Computed values

| compound | space group | method | result |
|---|---|---|---|
| Y2CoRu2 | Immm | r²SCAN | volume of the unit cell 195.1 Å³; number of atoms in the cell 10; volume per atom 19.51 Å³ |
| Y3C2 | R-3m, rhombohedral | r²SCAN | volume of the unit cell (hexagonal axes, 15 atoms) 322.5 Å³; volume per atom 21.50 Å³ |
| K3LiCr2O8 | P-3m1 | PET-OMat-S+D3(BJ) (machine-learned potential) | volume of the unit cell (14 atoms) 207.8 Å³; volume per atom 14.84 Å³ |
| SrZr4Te8 | C2/m, monoclinic | r2SCAN+rVV10 | volume of the unit cell (Z = 2) 888.2 Å³ |
| Rb3Fe(PO4)2 | C2/m, monoclinic | r2SCAN+U | volume of the unit cell (28 atoms) 408.5 Å³ |
| GePb2C2 | R3m, rhombohedral | rev-vdW-DF2 | volume of the unit cell (hexagonal axes) 561.8 Å³; number of formula units Z 6 |
| ordered Ta0.25Nb0.75C | Pm-3m, cubic | PET-OMat-S (machine-learned potential) | volume of the unit cell (8 atoms) 91.02 Å³ |
| Bi2MnPdO6 | R3, rhombohedral | r2SCAN+U | volume of the unit cell (hexagonal axes) 387.0 Å³; number of atoms in the cell 30 |